According to r2SCAN+rVV10, rhombohedral In2S3 in R-3c has a theoretical Kane energy of the transition across the least direct gap of 2.77 eV.
According to r2SCAN+rVV10, hexagonal DyHS in P63/mmc (remark: 4f levels left out) has a theoretical Kane energy of the transition across the least direct gap of 0.02 eV.